Calculated properties

Formula  Space group  System  Functional  Remark  Result
Rb2TeI6  Fm-3m  -  vdW-DF2  -  E_f -0.80 eV/atom
Sr2NbMoO6  P21/c  -  r2SCAN+U  -  closest Nb–O contact distance 1.99 angstrom; closest Mo–O contact distance 2.10 angstrom; closest Sr–O contact distance 2.55 angstrom
In3Ir2  P-3m1, No. 164  (0001)-oriented surface, 5.5 Å film  DFT (PBEsol)  -  E_vac − E_F 4.61 eV
SrCa2P2O8  R-3m, No. 166  -  DFT (r2SCAN)  -  bulk/shear modulus ratio 2.33; longitudinal acoustic velocity 6.57 km/s; transverse wave speed c_T 3.43 km/s; mean sound speed 3.84 km/s; Debye temperature θ_D 503 K; minimum lattice thermal conductivity κ_min 1.4 W/mK
CsDyMo2O8  P2/c  (100) surface, ending in half a plane of Cs over O, from the bulk band edges  DFT (r2SCAN)  4f levels left out  E_vac − E_CBM 1.27 eV
YZnAsO  P4/nmm  Cr on Zn's site  r2SCAN with HSE06 band edges  further charges may be stable  (+/0) charge transition level above the VBM 0.35 eV; donor ionization energy (+/0) 1.45 eV; acceptor ionization energy (0/−) 0.54 eV; (0/−) charge transition level below the CBM 1.25 eV
amorphous Ta77Si23 oxide  -  -  r2SCAN+rVV10  a learned potential made the glass  material density 6.368 g cm⁻³; Young's modulus (Y) 84.157 GPa; mean coordination of the cations 5.142; average bond distance 1.884 angstrom; formation energy -3.000 eV/atom
Ga2Pd4La3  C2/m, No. 12  -  DFT (r2SCAN)  -  La-5d N(E_F) per eV per La atom 0.78; La-4f N(E_F) per eV per La atom 0.082; Pd-4d N(E_F) per eV per Pd atom 0.21; Ga-4s N(E_F) per eV per Ga atom 0.041; Ga-4p N(E_F) per eV per Ga atom 0.60
Ga11Mn4  P-1, No. 2  -  DFT (r2SCAN)  -  slope of ln(magnetic moment) vs. ln(volume) 1.22; bulk modulus −V(∂P/∂V) 72.0 GPa
AlFe8Hf3  R3m, No. 160  -  DFT (r2SCAN)  -  bulk resistivity times mean free path along the axis where the product is largest 25.7 ×10⁻¹⁶ Ω m²; current spin polarisation P 37 %
amorphous HfAl2O5  -  Zn on Al's site  hybrid DFT (HSE06)  this method failed its lab check; a learned potential made the glass  standard deviation of the (0/-1) trap level above E_V among sites 0.14 eV
Cr5AlS8  F-43m, No. 216  -  DFT (r2SCAN)  -  closest Al–S contact distance 2.29 angstrom; closest Cr–S contact distance 2.36 angstrom